DFT results

Crystal	Symmetry	Method	Result
Li₂Ga₂S₃Se	R3m, no. 160	rVV10	volume of the conventional unit cell (hexagonal axes) 495.6 Å³; number of atoms in the cell 24
V₃Al	P6₃/mmc, no. 194	r²SCAN	unit cell volume 111.2 Å³; number of atoms in the cell 8; volume per atom 13.89 Å³
CoAl₂	P-3m1, no. 164	SevenNet-0 (machine-learned potential)	conventional cell volume (Z = 1) 41.02 Å³
Cu2HgGeS2Te2	Fmm2	r²SCAN	unit-cell volume 773.3 Å³; number of atoms in the cell 32; volume per atom 24.17 Å³
Pb2HfTiO6	R3m	SevenNet-0 (machine-learned potential)	unit cell volume (hexagonal axes, 30 atoms) 409.9 Å³
Cs2HgS	Fm-3m	PBEsol	unit-cell volume (Z = 4) 567.3 Å³
Ta₄RhSn	I422, no. 97	r2SCAN+rVV10	volume of the conventional unit cell (12 atoms) 216.2 Å³
Ac₃SbP₂	Immm, no. 71	r2SCAN+rVV10	unit cell volume (Z = 2) 403.8 Å³
Cs₂CaSe₂	Ibam, no. 72	r2SCAN+rVV10	conventional cell volume (20 atoms) 821.0 Å³; volume per atom 41.05 Å³
Ca2Pd6As3	P-62m	r²SCAN	unit cell volume (11 atoms) 203.5 Å³
CdZnAsCl	Pna2₁, no. 33	r²SCAN	unit-cell volume (Z = 4) 415.7 Å³
Mn₂Be	I4/mcm, no. 140	r²SCAN	conventional cell volume 140.4 Å³; number of formula units Z 4
Ag₃Sb	Pmmn, no. 59	r²SCAN	unit cell volume (8 atoms) 155.8 Å³
3C-aluminum nitride	-	r²SCAN	cell volume V (Z = 4) 83.44 Å³; volume per atom 10.43 Å³
FePd₂Ag	P4/mmm, no. 123	PBEsol	cell volume (4 atoms) 57.48 Å³; volume per atom 14.37 Å³
SrZnGa	P6₃/mmc, no. 194	PBEsol	volume of the conventional unit cell (Z = 2) 143.9 Å³
IrCu₂Ga	P4/mmm, no. 123	r2SCAN-L	conventional cell volume 52.30 Å³; number of formula units Z 1
BaMg₄Ge₂Si	P4/mmm, no. 123	HSE12	unit cell volume 185.6 Å³; number of formula units Z 1
MgLa3Al	Cmcm	PBEsol	volume of the unit cell (Z = 4) 579.4 Å³
Zr5BN4	I4/m	r²SCAN	volume of the unit cell (20 atoms) 250.8 Å³
zinc-blende mercury selenide	F-43m, no. 216	PBE	cell volume 246.1 Å³; number of formula units Z 4
Al₄V₂O₉	P-3c1, no. 165	r2SCAN+U	unit cell volume (30 atoms) 272.4 Å³
wurtzite BAs	P63mc	revTPSS	unit-cell volume 54.71 Å³; number of atoms in the cell 4; volume per atom 13.68 Å³
V4SeS7	R3m	rVV10	unit-cell volume (hexagonal axes) 663.6 Å³; number of formula units Z 3; volume per atom 18.43 Å³